First-principles data

Task: estimate the r2SCAN + SOC result for K2LaTa5O15 (space group P4/mbm).
Answer: valence spin splitting 0.00 meV, valence spin splitting coefficient α 0.00 eV Å, conduction spin splitting 0.00 meV and conduction spin splitting coefficient α 0.00 eV Å